Q: What does PET-OMAD-S (machine-learned potential) give for hexagonal La2O3 (P-3m1) (at 4 GPa) (remark: doubtful: it relaxed to a cell whose proportions differ from the given one's by over 8%)?
A: The bulk modulus is 174 GPa.
Experimentally, La2O3 (A-type hexagonal, P-3m1) at ambient pressure has a bulk modulus of 113 GPa.